First-principles data

orthorhombic CH5MnO4P (Pnma) by r²SCAN+rVV10 and HSE06 -> electronic dielectric constant 2.47, ionic dielectric constant 2.64, refractive index n 1.57, refractive index anisotropy (Δn) 0.029, reflectivity below the band gap 0.049, electronic polarizability αe 9.28 Å³ per formula unit
monoclinic Ba2ZnSbP (P21/m) by r²SCAN and r²SCAN+rVV10 -> electronic dielectric constant 9.29, ionic dielectric constant 8.70, refractive index n 3.05, refractive index anisotropy (Δn) 0.709, reflectivity below the band gap 0.256, electronic polarizability αe 29.4 Å³ per formula unit